Calculated properties

Q: What does r2SCAN+rVV10 shifted to the HSE06 gap give for Cl1 O2 Pa1 [Cmcm, orthorhombic]?
A: The onset of direct absorption at 1 per μm is 4.65 eV, the calculated onset above band gap is 0.29 eV, the onset of direct absorption at 10 per μm is 4.73 eV, the direct absorption at 589 nm is 0.00 per μm and the efficiency of an ideal solar cell 0.5 μm thick by direct absorption is 0.0 %.

Q: What does r2SCAN shifted to the HSE06 gap give for As1 La2 Li1 O6 [C2/m, monoclinic]?
A: The onset of direct absorption at 1 per μm is 5.91 eV, the calculated onset above band gap is 0.54 eV, the onset of direct absorption at 10 per μm is 6.15 eV, the direct absorption at 589 nm is 0.00 per μm and the efficiency of an ideal solar cell 0.5 μm thick by direct absorption is 0.0 %.

Q: What does r2SCAN+rVV10 shifted to the HSE06 gap give for Cl1 Cs3 F2 [P-3m1, trigonal]?
A: The onset of direct absorption at 1 per μm is 6.50 eV, the calculated onset above band gap is 0.11 eV, the onset of direct absorption at 10 per μm is 7.31 eV, the direct absorption at 589 nm is 0.00 per μm and the efficiency of an ideal solar cell 0.5 μm thick by direct absorption is 0.0 %.

Task: estimate the r2SCAN shifted to the HSE06 gap result for Ba1 O6 Te1 Zr1 [P-31c, trigonal].
Answer: onset of direct absorption at 1 per μm 5.30 eV, calculated onset above band gap 0.69 eV, onset of direct absorption at 10 per μm 5.70 eV, direct absorption at 589 nm 0.00 per μm and efficiency of an ideal solar cell 0.5 μm thick by direct absorption 0.0 %

Task: estimate the r2SCAN shifted to the HSE06 gap result for Ba1 O4 Sr2 Zn1 [Cmcm, orthorhombic].
Answer: onset of direct absorption at 1 per μm 4.40 eV, calculated onset above band gap 0.06 eV, onset of direct absorption at 10 per μm 5.07 eV, direct absorption at 589 nm 0.00 per μm and efficiency of an ideal solar cell 0.5 μm thick by direct absorption 0.0 %

Task: estimate the r2SCAN shifted to the HSE06 gap result for ZnPdTeO6 [P-31c].
Answer: onset of direct absorption at 1 per μm 3.43 eV, calculated onset above band gap 0.18 eV, onset of direct absorption at 10 per μm 3.69 eV, direct absorption at 589 nm 0.00 per μm and efficiency of an ideal solar cell 0.5 μm thick by direct absorption 1.6 %

Task: estimate the r2SCAN shifted to the HSE06 gap result for Ca3 K1 O6 Sb1 [R-3c, rhombohedral].
Answer: onset of direct absorption at 1 per μm 5.11 eV, calculated onset above band gap 0.31 eV, onset of direct absorption at 10 per μm 5.89 eV, direct absorption at 589 nm 0.00 per μm and efficiency of an ideal solar cell 0.5 μm thick by direct absorption 0.0 %

Task: estimate the r2SCAN shifted to the HSE06 gap result for CsAcMo2O8 [P-3m1].
Answer: onset of direct absorption at 1 per μm 5.84 eV, calculated onset above band gap 0.03 eV, onset of direct absorption at 10 per μm 5.97 eV, direct absorption at 589 nm 0.00 per μm and efficiency of an ideal solar cell 0.5 μm thick by direct absorption 0.0 %

Q: What does r2SCAN shifted to the HSE06 gap give for Fr1 O8 Rh1 S2 [P-1, triclinic]?
A: The onset of direct absorption at 1 per μm is 3.81 eV, the calculated onset above band gap is 0.21 eV, the onset of direct absorption at 10 per μm is 3.92 eV, the direct absorption at 589 nm is 0.00 per μm and the efficiency of an ideal solar cell 0.5 μm thick by direct absorption is 0.2 %.

Task: estimate the r2SCAN shifted to the HSE06 gap result for F5 Ga1 Pd1 [Immm, orthorhombic].
Answer: onset of direct absorption at 1 per μm 3.72 eV, calculated onset above band gap 0.33 eV, onset of direct absorption at 10 per μm 4.37 eV, direct absorption at 589 nm 0.00 per μm and efficiency of an ideal solar cell 0.5 μm thick by direct absorption 0.6 %

Task: estimate the r2SCAN shifted to the HSE06 gap result for HoScO2Se [P21/m] (remark: 4f levels left out).
Answer: onset of direct absorption at 1 per μm 3.80 eV, calculated onset above band gap 0.54 eV, onset of direct absorption at 10 per μm 4.36 eV, direct absorption at 589 nm 0.00 per μm and efficiency of an ideal solar cell 0.5 μm thick by direct absorption 0.2 %

Q: What does r2SCAN shifted to the HSE06 gap give for Ag3 Cl2 F6 P1 [C2/m, monoclinic]?
A: The onset of direct absorption at 1 per μm is 4.84 eV, the calculated onset above band gap is 1.20 eV, the onset of direct absorption at 10 per μm is 5.60 eV, the direct absorption at 589 nm is 0.00 per μm and the efficiency of an ideal solar cell 0.5 μm thick by direct absorption is 0.0 %.

Task: estimate the r2SCAN shifted to the HSE06 gap result for CuMg30ZnO32 [P4/mmm].
Answer: onset of direct absorption at 1 per μm 4.99 eV, calculated onset above band gap 1.61 eV, onset of direct absorption at 10 per μm 8.32 eV, direct absorption at 589 nm 0.00 per μm and efficiency of an ideal solar cell 0.5 μm thick by direct absorption 0.1 %

Q: What does r2SCAN+rVV10 shifted to the HSE06 gap give for H2 Ra2 S1 [P-3m1, trigonal]?
A: The onset of direct absorption at 1 per μm is 3.36 eV, the calculated onset above band gap is 0.06 eV, the onset of direct absorption at 10 per μm is 3.94 eV, the direct absorption at 589 nm is 0.00 per μm and the efficiency of an ideal solar cell 0.5 μm thick by direct absorption is 1.9 %.

Q: What does r2SCAN+U shifted to the HSE06 gap give for Hf1 Li4 O6 V1 [C2, monoclinic]?
A: The onset of direct absorption at 1 per μm is 3.12 eV, the calculated onset above band gap is 0.05 eV, the onset of direct absorption at 10 per μm is 4.76 eV, the direct absorption at 589 nm is 0.00 per μm and the efficiency of an ideal solar cell 0.5 μm thick by direct absorption is 1.4 %.

Q: What does r2SCAN+rVV10 shifted to the HSE06 gap give for C₁₃H₁₄Cl₂CoN₂ [P2₁/m, monoclinic]?
A: The onset of direct absorption at 1 per μm is 4.23 eV, the calculated onset above band gap is 0.18 eV, the onset of direct absorption at 10 per μm is 5.46 eV, the direct absorption at 589 nm is 0.00 per μm and the efficiency of an ideal solar cell 0.5 μm thick by direct absorption is 0.0 %.